DFT results

GeP3Te4Y8 (R-3m), neutral Y self-interstitial (Y_i), periodic cell with 32 atoms by DFT-r2SCAN → largest shift of a host atom 0.401 Å
F6HfLi2 (P-31m) by DFT-r2SCAN → energy above hull 0.0 meV/atom, cohesive energy 5.36 eV/atom, density 5.21 g/cm³, formation energy with spin-orbit coupling -3.710 eV/atom
R-3m Ti5Al2C3(0001) on Fm-3m SrS(100) by r²SCAN+rVV10 → shortest distance across 2.53 Å, interface dipole 3.11 eV
MgSb2Sr2 (Cmc2_1), T/K = 300 by r²SCAN+rVV10 → cubic forces at classical thermal displacements percent of harmonic 18, four phonon percent of heat carrying phonons scattering 6, tunnelling percent of conductivity 5